{"compound": "LuCuO3", "space_group": "R-3c", "method": "r²SCAN", "unit-cell volume (hexagonal axes, Z = 6) [Å³]": 312.5}
{"compound": "half-Heusler MnCoSb", "space_group": "F-43m", "method": "r²SCAN", "unit cell volume [Å³]": 199.7, "number of atoms in the cell": 12}
{"compound": "Zr3C2N", "space_group": "I4/mmm", "method": "r²SCAN", "unit cell volume (Z = 2) [Å³]": 152.9, "volume per atom [Å³]": 12.74}
{"compound": "FePd4", "space_group": "I4/m", "method": "GGA-PBEsol", "unit cell volume (10 atoms) [Å³]": 141.3, "volume per atom [Å³]": 14.13}
{"compound": "Rb2AuCuTe2", "space_group": "C2/m", "method": "GGA-PBEsol", "unit-cell volume (Z = 2) [Å³]": 454.9}
{"compound": "V8Mo3", "space_group": "C2/m", "method": "r²SCAN", "cell volume V (Z = 2) [Å³]": 304.6, "volume per atom [Å³]": 13.84}
{"compound": "PdIn2", "space_group": "I4/mcm", "method": "GGA-PBEsol", "unit cell volume (Z = 4) [Å³]": 240.5}
{"compound": "CuGaOS", "space_group": "P4/nmm", "method": "r²SCAN", "conventional cell volume [Å³]": 121.4, "number of atoms in the cell": 8}
{"compound": "VAs", "space_group": "Cmcm", "method": "r²SCAN", "volume of the unit cell (8 atoms) [Å³]": 130.9}
{"compound": "CdZn4S5", "space_group": "Imm2", "method": "HSE", "unit cell volume (20 atoms) [Å³]": 419.2}
{"compound": "LiBa2Si3", "space_group": "Fmmm", "method": "GGA-PBE", "unit-cell volume (48 atoms) [Å³]": 1294, "volume per atom [Å³]": 26.96}
{"compound": "CuZnO2", "space_group": "P3m1", "method": "GGA-PBE", "unit cell volume (Z = 1) [Å³]": 48.40}